Calculated properties

| Compound | Method | Work per unit area to rigidly separate the interface [J/m^2] | Sheet-to-surface distance [Å] | Work function Φ of the contact [eV] | Change in E_vac after adding the 2D layer [eV] |
|---|---|---|---|---|---|
| 1T-TaS2 contact to single-layer α-In2Se3 (tetrahedral In down) | r2SCAN+rVV10 | 0.254 | 3.30 | 5.19 | 1.29 |
| monolayer MoSSe (Se side down) on Os(0001) | r2SCAN+rVV10 | 1.19 | 2.50 | 5.52 | -0.244 |
| Sb(0001) contact to single-layer MoS2 | r2SCAN+rVV10 | 0.267 | 3.39 | 4.23 | 0.203 |